Calculated properties

compound	symmetry	functional	remark	formation energy per atom [eV atom⁻¹]
MgMnGeO4	Pnma	r2SCAN+U	-	-2.33
Mg4Ir4Ga2SiGe	I4mm, No. 107	PET-OMat-S (machine-learned potential)	-	-0.48
Cu3VS3	Cmm2, No. 35	r2SCAN+rVV10	-	-0.55
Ta3MoTc3	Cmmm, No. 65	r2SCAN meta-GGA	-	-0.47
CrGeMoO6	P42nm	r2SCAN+U	-	-2.08
YScCu2	Fm-3m, No. 225	SCAN	-	-0.31
IrSnS	P21/c	DFT-LDA	doubtful: it includes the strain energy of another functional's geometry	-0.58
C12H17ClN2OS	P-1	r2SCAN+rVV10	-	-0.20